Computed values

[N12] SnZn3S4 (tin zinc sulfide) in P-43m: conventional cell volume = 178.0 Å³, number of formula units Z = 1